{"formula": "rhombohedral Ni2Pa3S2", "sg": "R-3m", "xc": "r²SCAN", "computed band gap [eV]": 0.00}
{"formula": "LiF", "case": "under uniaxial strain of +1% in the [001] direction", "experimental value": "unstrained LiF (Fm-3m): band gap = 13.6 eV (direct, at zone centre)", "xc": "GW (G0W0@PBEsol)", "computed band gap [eV]": 13.48}
{"formula": "monoclinic Be2LiNaF6", "sg": "C2/c", "xc": "HSE", "computed band gap [eV]": 10.32}
{"formula": "tetragonal ZnCd2Te3(100) slab", "sg": "I-4m2", "case": "9.1 Å slab", "xc": "GGA-PBE", "computed band gap [eV]": 1.41}
{"formula": "zincblende AlP", "case": "+1% equibiaxial strain in (001)", "experimental value": "unstrained AlP (F-43m): band gap = 2.45 eV (300 K, indirect)", "xc": "B3LYP", "computed band gap [eV]": 2.96}
{"formula": "monoclinic CaC4O4", "sg": "C2/m", "xc": "DD-r²SCANH", "computed band gap [eV]": 5.42}
{"formula": "BeB2", "sg": "P63/mmc", "xc": "r²SCAN", "computed band gap [eV]": 0.00}
{"formula": "monoclinic NbTaSc2O8", "sg": "P2", "xc": "GW (G0W0@PBEsol)", "computed band gap [eV]": 5.40}
{"formula": "KCu3O4", "sg": "P4/mmm", "xc": "HSE", "computed band gap [eV]": 2.24}
{"formula": "layered CoLiO2", "case": "ε_biax = -3% in the (10-10) plane, all other strains zero", "xc": "GGA-PBEsol", "remark": "doubtful", "computed band gap [eV]": 1.12}
{"formula": "monoclinic TiGeO4", "sg": "P2/c", "xc": "r²SCAN", "computed band gap [eV]": 2.75}
{"formula": "tetragonal CaCl2O8", "sg": "I-4m2", "xc": "r²SCAN", "computed band gap [eV]": 6.51}